MoAlSb (space group I4mm) was studied in PET-OMAD-S (machine-learned potential) (remark: without LO-TO splitting), where its highest optical phonon frequency at Γ equals 330 cm⁻¹.

Within r2SCAN+U, InV₂O₆ (space group P-1) (remark: without LO-TO splitting) is found to have a highest optical phonon frequency at Γ of 843 cm⁻¹.